Simulation summary

crystal & symmetry & theory & result \\
\hline
hcp Sn & - & PBE & unit cell volume (2 atoms) 57.28 Å³; volume per atom 28.64 Å³ \\
ScGaAlN$_3$ & Imm2, orthorhombic & PBEsol & unit cell volume 116.3 Å³; number of formula units Z 2; volume per atom 9.693 Å³ \\